Simulation summary

## zirconium tin nitride (Zr2SnN) (R-3m, No. 166)
r2SCAN results
mean net atomic charge of Zr from Bader analysis: 1.49 e
mean net atomic charge of Sn from Bader analysis: -0.99 e
mean net atomic charge of N from Bader analysis: -1.99 e

## Ce2FeIr3Si4 (P-4m2)
r2SCAN results
mean net atomic charge of Ce from Bader analysis: 1.57 e
mean net atomic charge of Fe from Bader analysis: -0.15 e
mean net atomic charge of Ir from Bader analysis: -1.68 e
mean net atomic charge of Si from Bader analysis: 0.51 e

## La2TiRh4Ge3 (P-4m2)
r2SCAN results
mean net atomic charge of La from Bader analysis: 1.54 e
mean net atomic charge of Ti from Bader analysis: 1.29 e
mean net atomic charge of Rh from Bader analysis: -0.97 e
mean net atomic charge of Ge from Bader analysis: -0.16 e

## Bi2BrO4Pr (P4/mmm, No. 123)
r2SCAN results
mean net atomic charge of Pr from Bader analysis: 2.26 e
mean net atomic charge of Bi from Bader analysis: 1.87 e
mean net atomic charge of O from Bader analysis: -1.32 e
mean net atomic charge of Br from Bader analysis: -0.72 e

## AlP3O9 (Cc)
r2SCAN results
mean net atomic charge of Al from Bader analysis: 2.64 e
mean net atomic charge of P from Bader analysis: 3.93 e
mean net atomic charge of O from Bader analysis: -1.60 e

## Mg-Au-Bi compound Mg3AuBi (P21/m, No. 11)
r2SCAN results
mean net atomic charge of Mg from Bader analysis: 1.50 e
mean net atomic charge of Au from Bader analysis: -2.24 e
mean net atomic charge of Bi from Bader analysis: -2.26 e

## NiRhZn6 (Fmmm)
r2SCAN results
mean net atomic charge of Ni from Bader analysis: -0.20 e
mean net atomic charge of Rh from Bader analysis: -0.71 e
mean net atomic charge of Zn from Bader analysis: 0.15 e

## lithium cobalt iron oxide (LiCoFeO4) (Imma, No. 74)
r2SCAN+U results
mean net atomic charge of Li from Bader analysis: 0.90 e
mean net atomic charge of Co from Bader analysis: 1.50 e
mean net atomic charge of Fe from Bader analysis: 1.83 e
mean net atomic charge of O from Bader analysis: -1.06 e